compound; space group; theory; mass per unit volume [g/cm^3]; formation energy ΔEcp relative to the most competing phases [meV per atom]; energy of cohesion [eV per atom]; electronic density of states at the Fermi level N(EF) [per eV per atom]
SrZr4Se8; R-3m; r2SCAN+rVV10; 5.00; 8; 5.35; 0.36